A two-dimensional crystal of ordered GeSe0.5Te0.5 (biaxial strain ε∥ = -1.5%) was studied in vdW-DF-cx (remark: doubtful), where its E_vac − E_CBM equals 3.51 eV.
Within LDA, Cs4OCl2 (space group I4/mmm) is found to have a calculated band gap of 0.32 eV.